{"compound": "SrMn3O6", "space_group": "Cc", "method": "r²SCAN+U", "zz component of the Sr electric-field-gradient tensor in its principal axis system [×10²¹ V/m²]": -11.2, "Sr quadrupolar asymmetry parameter ηQ": 0.41, "modulus of the strontium nuclear quadrupole coupling e²Qq/h [MHz]": 82.4, "highest ν_NQR(Sr) [MHz]": 13.6}
{"compound": "Cd4SSe3", "space_group": "R3m", "method": "PBEsol", "mean atomic volume [Å³ per atom]": 27.2}
{"compound": "Ac2ONBr", "space_group": "I-4m2", "method": "r²SCAN", "r2SCAN-calculated gap in the absence of spin-orbit effects [eV]": 1.37}
{"compound": "PtGe (001)/WO3 (001) junction", "method": "r²SCAN+rVV10", "closest atomic contact across the interface [Å]": 1.81, "interface dipole barrier [eV]": -1.58}
{"compound": "CuCsIF", "space_group": "P3m1", "method": "r²SCAN+rVV10", "avg. Bader charge (Cs) [e]": 0.86, "avg. Bader charge (Cu) [e]": 0.48, "avg. Bader charge (I) [e]": -0.50, "avg. Bader charge (F) [e]": -0.84}
{"compound": "nickel cobalt germanide NiCo6Ge", "space_group": "P-6m2", "method": "PET-OMat-S (machine-learned potential)", "mean atomic volume [Å³ per atom]": 11.1}
{"compound": "alpha2-GaTi3", "method": "r²SCAN", "Tc (μ* = 0.10) [K]": 0.00, "Tc (μ* = 0.16) [K]": 0.00}
{"compound": "TlCdInI6", "space_group": "P312", "method": "PBEsol", "C33 [GPa]": 15.72, "C44 [GPa]": 7.28, "maximum zone-centre phonon frequency ω_max of the modelled cell [cm^-1]": 139.5, "ν_VRH": 0.341, "polycrystalline longitudinal sound velocity [km s⁻¹]": 2.090, "polycrystalline transverse sound velocity [km s⁻¹]": 1.026}
{"compound": "potassium lithium tin selenide K2Li2SnSe4", "space_group": "C2/m", "method": "SOGGA", "formation energy from the elements [eV/atom]": -0.93}
{"compound": "CaBi2NiO6", "space_group": "P21/c", "method": "r²SCAN+U", "effective mass of electrons [m₀]": 1.10}
{"compound": "intermetallic ScMgZnSn", "space_group": "Pmmm", "method": "r²SCAN", "color coordinate L*": 81, "colour parameter a*": -1, "b* (CIELAB color)": 1, "colour coordinate C* (CIELAB)": 1}
{"compound": "rubidium potassium lithium sulfide RbKLi2S2", "space_group": "P4mm", "method": "r²SCAN", "E(VB) − E(VB−1) [eV]": 0.00}
{"compound": "magnesium iron chromium oxide MgFe3Cr8O16", "space_group": "P-4m2", "method": "r²SCAN+U and HSE06", "optical permittivity ε_opt": 4.64, "ionic dielectric constant ε_ion": 8.17, "real part of the refractive index": 2.15, "Δn": 0.101, "R (below Eg)": 0.134, "clamped-ion polarisability [Å³ per formula unit]": 38.5}
{"compound": "nickel cobalt oxide NiCo3O8", "space_group": "R-3m", "method": "r²SCAN+U+rVV10", "exfoliation energy [meV Å⁻²]": 22.5}
{"compound": "Tl (0001) in contact with Ta-terminated TaN (10−12) (tungsten carbide structure)", "method": "r²SCAN+rVV10", "interface separation energy [J m⁻²]": 2.10, "work of adhesion (limited to the metal's work of cohesion) [J m⁻²]": 0.938, "contact angle [deg]": 0, "interface spacing [Å]": 2.21}
{"compound": "bismuth tin fluoride BiSnF5", "space_group": "C2/c", "method": "r²SCAN", "formation energy from the elements [eV/atom]": -2.43}
{"compound": "intermetallic CaCu2Ga2", "space_group": "I4/mmm", "method": "r²SCAN", "interband contribution to ε2 at 0.5 eV": 49, "interband contribution to ε2 at 0.75 eV": 33, "interband contribution to ε2 at 1 eV": 23, "interband contribution to ε2 at 1.25 eV": 16, "interband contribution to ε2 at 1.5 eV": 16, "interband contribution to ε2 at 2 eV": 12}
{"compound": "intermetallic V6RuPd", "space_group": "Pm-3", "method": "r²SCAN", "NN V–V separation [Å]": 2.35, "nearest-neighbour V–Ru distance [Å]": 2.65, "nearest-neighbour V–Pd distance [Å]": 2.67}
{"compound": "Al2W3GeSi3", "space_group": "C2", "method": "r²SCAN", "color coordinate L*": 75, "colour parameter a*": -2, "b* (CIELAB color)": 2, "colour coordinate C* (CIELAB)": 3}
{"compound": "In3AsSe6", "space_group": "P-1", "system": "Tm substitutional on In, most favourable growth environment for this defect, position 2i, (x, y, z) = (0.35, 0.64, 0.64)", "method": "r²SCAN+rVV10 with HSE06 band edges", "defect formation energy at the valence band maximum (q = +2) [eV]": 0.98, "defect formation energy at the valence band maximum (q = 0) [eV]": 0.31, "defect formation energy at the valence band maximum (q = -1) [eV]": 2.12, "defect formation energy at the valence band maximum (q = -2) [eV]": 3.73}
{"compound": "rubidium platinum selenide Rb2PtSe2", "space_group": "Immm", "system": "for T = 600 K", "method": "r²SCAN+rVV10", "cubic anharmonic force as a percentage of the harmonic force at classical thermal displacements": 29, "four-phonon scattering as a percentage of all scattering of heat-carrying phonons": 19, "percentage contribution of tunneling to thermal conductivity": 7}
{"compound": "magnesium indium fluoride MgIn2F8", "space_group": "C2/m", "method": "BSE on r²SCAN", "linear dichroism at the F 1s absorption edge [Mb]": 2.04, "Bethe-Salpeter exciton binding energy Eb of the first F 1s absorption peak [eV]": 1.0}
{"compound": "intermetallic Ag6InBi", "space_group": "P-6m2", "method": "r²SCAN", "ρλ along the worst axis [×10⁻¹⁶ Ω m²]": 16.6}
{"compound": "zinc manganese selenide Zn4MnSe5", "space_group": "P3m1", "lab value": "Zn0.8Mn0.2Se (alloy, wurtzite, P63mc): density = 5.0685 g/cm³ (X-ray density, X-ray diffraction)", "method": "r²SCAN", "energy above hull (E_hull) [meV atom⁻¹]": 9, "cohesive energy Ec [eV/atom]": 3.03, "D_calc [g/cm^3]": 5.09}
{"compound": "(NH4)3KCu2Cl8·4H2O", "space_group": "P-4", "method": "HSE06", "calculated band gap Eg [eV]": 3.50}
{"compound": "intermetallic VWCr2", "space_group": "F-43m", "method": "r²SCAN", "spin polarisation at the Fermi level [%]": -1}
{"compound": "MnFeSi2", "space_group": "P21", "system": "double counting: fixed, bands: r2scan, kelvin: 600", "method": "r²SCAN+DMFT at 600 K with a fixed double counting", "resistivity change with the assumed scattering rate scaled by 0.1 [%]": 41, "κe(600 K) from paramagnetic DMFT [W/(m·K)]": 5.7}
{"compound": "magnesium zirconium nitride MgZr2N3", "space_group": "Pnma", "system": "Sn substitutional on Mg, 1 in every 8 substituted", "method": "r²SCAN+rVV10", "density of states within about 0.4 eV of the Fermi energy [states/eV per atom]": 0.172}
{"compound": "ZrNbCSn", "space_group": "P-3m1", "method": "r²SCAN", "D_calc [g/cm^3]": 7.700, "avg. NN distance rNN [Å]": 2.440, "length of lattice vector a [Å]": 3.332, "length of lattice vector c [Å]": 14.12, "mean distance between the tin site and the 6 closest atoms [Å]": 3.036}
{"compound": "strontium iridium palladium germanide SrIrPdGe2", "space_group": "P4/nmm", "method": "r²SCAN", "Sr 4d partial density of states at the Fermi level per eV per Sr atom": 0.47, "Ir 5d partial density of states at the Fermi level per eV per Ir atom": 0.58, "Pd 4d partial density of states at the Fermi level per eV per Pd atom": 0.34, "Ge 4s partial density of states at the Fermi level per eV per Ge atom": 0.059, "Ge 4p partial density of states at the Fermi level per eV per Ge atom": 0.49}
{"compound": "Ba3CaSb2O6", "space_group": "P-3m1", "method": "r²SCAN", "interband contribution to ε2 at 0.5 eV": 10, "interband contribution to ε2 at 0.75 eV": 7.3, "interband contribution to ε2 at 1 eV": 2.5, "interband contribution to ε2 at 1.25 eV": 1.0, "interband contribution to ε2 at 1.5 eV": 1.6, "interband contribution to ε2 at 2 eV": 3.3}
{"compound": "MgZnS2", "space_group": "Pna21", "system": "(110) surface, ending in MgS over ZnS and, on the other side, ending in MgS over MgS", "method": "r²SCAN", "mean surface energy γ [J m⁻²]": 0.61, "mean tensile surface stress averaged over in-plane directions [N/m]": 0.1}